Q: What does r²SCAN give for α-tungsten monoboride?
A: The unscreened plasma energy ħω_pl is 5.9 eV, the rms Fermi velocity √⟨v_F²⟩ is 0.70 ×10⁶ m/s, the ħω_ln is 25 meV, the Allen–Dynes root-mean-square phonon frequency ω$_2$ is 37 meV, the Eliashberg function moment 2∫ω α²F(ω) dω is 630 meV² and the phonon energy at which the cumulative electron-phonon coupling λ(ω) reaches half its total is 20 meV.

Q: What does PBEsol + spin-orbit coupling give for BaMg$_2$Au$_2$ (No. 139)?
A: The unscreened plasma energy ħω_pl is 4.4 eV, the rms Fermi velocity √⟨v_F²⟩ is 0.61 ×10⁶ m/s, the spin-summed density of states at the Fermi energy is 0.49 per eV per atom, the λ is 0.31, the transport e-ph coupling strength (λ$_{tr}$) is 0.31 and the energy below which phonons contribute 50% of the transport coupling constant λ$_{tr}$ is 8.3 meV.